Simulation summary

Hf₂ZrO (Cc, #9) by r2SCAN meta-GGA → energy above hull (E_hull) 6 meV atom⁻¹, E_coh 6.79 eV per atom, electronic density of states at the Fermi level N(E_F) 0.27 per eV per atom, unrenormalised electronic heat capacity coefficient 2.56 mJ/(mol K²), ρ 11.06 g/cm3, formation enthalpy with spin-orbit coupling -1.477 eV per atom